Calculated properties

crystal; space group; theory; remark; result
Co2TaTi; Pmm2; SevenNet-0 (machine-learned potential); -; unit cell volume (4 atoms) 55.41 Å³
InSi3Bi; P21/m; r2SCAN+rVV10; -; "unit cell volume 217.7 Å³; number of formula units Z 2"
LaOBr; P4/nmm; DFT-PBEsol; -; "unit cell volume 124.4 Å³; number of formula units Z 2; volume per atom 20.74 Å³"
PtIn6Ge2; P-62m; DFT-r2SCAN; -; "unit cell volume 203.4 Å³; number of formula units Z 1"
Cd3Se2Te; P3m1; r2SCAN0; -; unit cell volume (12 atoms) 366.2 Å³
Cd4S4HCl; P21/m; r2SCAN+rVV10; -; unit cell volume (20 atoms) 474.6 Å³
RhAuGeS4; Imma; DFT-r2SCAN; -; "unit cell volume (Z = 4) 519.3 Å³; volume per atom 18.55 Å³"
MgPb3TeSSe2; C2/m; DFT-r2SCAN; -; "unit cell volume 893.0 Å³; number of formula units Z 4"
NiAgAl2; Fm-3m; DFT (LDA); -; "unit cell volume 214.2 Å³; number of atoms in the cell 16"
FeMn5; P-62m; DFT-HSE06; -; "unit cell volume 60.04 Å³; number of formula units Z 1"
Sr3Mn2As3H; P-62m; DFT-r2SCAN; -; unit cell volume (9 atoms) 226.0 Å³
FeGaPb; F-43m; vdW-DF-cx; not the ground state; unit cell volume (12 atoms) 238.2 Å³